DFT results

When HfTaMn$_{2}$ (space group No. 141) is calculated with PBEsol+DMFT, the Sommerfeld coefficient γ is 11.196 mJ/(mol K²).
When WMnFeZn (space group No. 216) (on the lattice of WMnFeAl) is calculated with PBEsol+DMFT, the Sommerfeld coefficient γ is 25.256 mJ/(mol K²).
We ran r2SCAN meta-GGA on Fe$_{5}$NiIr$_{6}$ (space group No. 65) and found that its energy above the convex hull is 22 meV/atom, its cohesive energy is 6.04 eV atom⁻¹, its DOS(E$_{F}$) is 0.27 per eV per atom, its bare electronic specific heat coefficient γ is 7.7 mJ/(mol K²), its ρ$_{calc}$ is 15.61 g/cc and its formation energy with SOC is -0.142 eV atom⁻¹.
We ran r2SCAN meta-GGA on IrPTe (space group No. 198) and found that its vibrational contribution to the entropy at 50 K is 5.1 J/(mol K), its vibrational contribution to the entropy at 100 K is 22.5 J/(mol K), its vibrational contribution to the entropy at 200 K is 56.4 J/(mol K), its vibrational contribution to the entropy at 298 K is 81.6 J/(mol K), its vibrational contribution to the entropy at 600 K is 130.8 J/(mol K) and its vibrational contribution to the entropy at 1000 K is 168.3 J/(mol K).